Calculated properties

Task: estimate the GGA-PBEsol result for CSi5 (space group P2/m).
Answer: unit cell volume 195.6 Å³ and number of atoms in the cell 12

Task: estimate the HSE result for rhombohedral niobium selenide Nb3Se2 (space group R-3m).
Answer: unit cell volume (hexagonal axes) 277.2 Å³ and number of atoms in the cell 15

Q: What does r²SCAN give for trigonal Cd3PbS3Te (space group P3m1)?
A: The unit cell volume (8 atoms) is 240.7 Å³.

Task: estimate the r²SCAN result for tetragonal sodium zinc arsenide NaZnAs (space group P4/nmm).
Answer: unit cell volume 121.0 Å³ and number of formula units Z 2

Q: What does GGA-PBEsol give for cubic Nb4Fe4Ru4Al3Ga (space group P-43m)?
A: The unit cell volume is 216.8 Å³, the number of atoms in the cell is 16 and the volume per atom is 13.55 Å³.

Q: What does r²SCAN give for monoclinic calcium iridium oxide Ca3IrO5 (space group C2/c)?
A: The unit cell volume (108 atoms) is 1375 Å³.

Q: What does r²SCAN give for monoclinic lanthanum technetium oxide La2TcO5 (space group P2_1/m)?
A: The unit cell volume (Z = 2) is 265.4 Å³.

Q: What does HSEsol give for LiGe26Te27 (space group Fm-3m)?
A: The unit cell volume is 5543 Å³ and the number of formula units Z is 4.

Q: What does r²SCAN give for FePd2Pt2 (space group Cm)?
A: The unit cell volume is 146.8 Å³ and the number of atoms in the cell is 10.

Q: What does SCAN+rVV10 give for hexagonal cesium actinium selenide CsAcSe2 (space group P6_3/mmc)?
A: The unit cell volume (Z = 2) is 304.1 Å³.

Task: estimate the SevenNet-0 (machine-learned potential) result for orthorhombic Ti3Rh2NiGaAl2 (space group Amm2).
Answer: unit cell volume 265.0 Å³ and number of formula units Z 2

Q: What does r²SCAN give for BaVAg6 (space group P4/nmm)?
A: The unit cell volume is 346.9 Å³ and the number of formula units Z is 2.

Q: What does GGA-PBEsol give for monoclinic Al3BNP3 (space group Cm)?
A: The unit cell volume (Z = 2) is 247.8 Å³.

Task: estimate the GGA-PBE result for orthorhombic In4Sb3Bi (space group Pmm2).
Answer: unit cell volume 302.3 Å³ and number of atoms in the cell 8

Task: estimate the PET-OMAD-S (machine-learned potential) result for rhombohedral rubidium scandium selenide RbScSe2 (space group R3m).
Answer: unit cell volume (hexagonal axes) 320.7 Å³, number of atoms in the cell 12 and volume per atom 26.72 Å³

Task: estimate the GGA-PBEsol result for tetragonal zirconium sulfide Zr5S4 (space group I4/m).
Answer: unit cell volume (Z = 2) 358.7 Å³

Q: What does TM give for rhombohedral lanthanum aluminum gallium oxide LaAlGa2O6 (space group R-3)?
A: The unit cell volume (hexagonal axes) is 374.2 Å³, the number of atoms in the cell is 30 and the volume per atom is 12.47 Å³.

Task: estimate the r²SCAN+rVV10 result for orthorhombic holmium cobalt oxide Ho3CoO6 (space group Cmc2_1).
Answer: unit cell volume (40 atoms) 514.4 Å³ and volume per atom 12.86 Å³

Q: What does MS-PBEl give for rhombohedral magnesium hafnium selenide MgHfSe3 (space group R-3)?
A: The unit cell volume (hexagonal axes, Z = 6) is 727.4 Å³.

Task: estimate the r²SCAN result for TaNbCS (space group Imm2).
Answer: unit cell volume (8 atoms) 107.4 Å³

Task: estimate the r²SCAN+rVV10 result for orthorhombic actinium aluminum selenide Ac3AlSe6 (space group Cmc2_1).
Answer: unit cell volume 1272 Å³ and number of formula units Z 4

Task: estimate the r²SCAN+rVV10 result for rhombohedral Ge2Si7Cl (space group R-3m).
Answer: unit cell volume (hexagonal axes, Z = 6) 1287 Å³

Q: What does GGA-PBEsol give for trigonal yttrium zirconium nitride Y2ZrN3 (space group P-3m1)?
A: The unit cell volume is 79.74 Å³ and the number of atoms in the cell is 6.

Q: What does r²SCAN+rVV10 give for tetragonal cesium rhodium germanide CsRh4Ge3 (space group P4/mmm)?
A: The unit cell volume (Z = 1) is 167.4 Å³ and the volume per atom is 20.93 Å³.